Calculated properties

Compound	Symmetry	Functional	Result
SrCuTeF	P4/nmm	r2SCAN meta-GGA	E_hull 11 meV atom⁻¹; E_coh 4.33 eV per atom; crystal density 5.98 g/cm3; heat of formation with spin-orbit effects included -2.111 eV per atom
Ra2ThS6	P42/nmc	r2SCAN+rVV10	E_hull 0.0 meV atom⁻¹; E_coh 5.03 eV per atom; crystal density 5.77 g/cm3; heat of formation with spin-orbit effects included -1.900 eV per atom
Na2NiPuO6	P21/c	r2SCAN+U	E_hull 104 meV atom⁻¹; crystal density 6.45 g/cm3
C14H14MoO6	P-1, #2	r2SCAN+rVV10	E_hull 267 meV atom⁻¹; E_coh 5.02 eV per atom; crystal density 1.82 g/cm3
CsLiPu2Se4	Cmcm, #63	r2SCAN+rVV10	E_hull 0.0 meV atom⁻¹; E_coh 4.37 eV per atom; crystal density 6.77 g/cm3; heat of formation with spin-orbit effects included -1.764 eV per atom
LiTlNpI6	P-31c, #163	r2SCAN+U	E_hull 33 meV atom⁻¹; crystal density 5.12 g/cm3
SiP4H8	P21/c, #14	r2SCAN+rVV10	E_hull 22 meV atom⁻¹; E_coh 2.93 eV per atom; crystal density 1.41 g/cm3
Rb3NaCe2Te6	C2/m	r2SCAN+rVV10	E_hull 50 meV atom⁻¹; E_coh 3.66 eV per atom; crystal density 4.78 g/cm3; heat of formation with spin-orbit effects included -1.384 eV per atom
K3SrMg2Cl9	P-3m1, #164	r2SCAN+rVV10	E_hull 66 meV atom⁻¹; E_coh 3.70 eV per atom; crystal density 2.30 g/cm3
RbRu(SO4)2	C2/m	r2SCAN meta-GGA	E_hull 0.0 meV atom⁻¹; E_coh 4.47 eV per atom; crystal density 3.64 g/cm3
CuFeTeO6	P42nm, #102	r2SCAN+U	E_hull 46 meV atom⁻¹; crystal density 6.01 g/cm3; heat of formation with spin-orbit effects included -1.141 eV per atom
NiIrO4	P2/c, #13	r2SCAN+U	E_hull 39 meV atom⁻¹; crystal density 8.46 g/cm3; heat of formation with spin-orbit effects included -0.977 eV per atom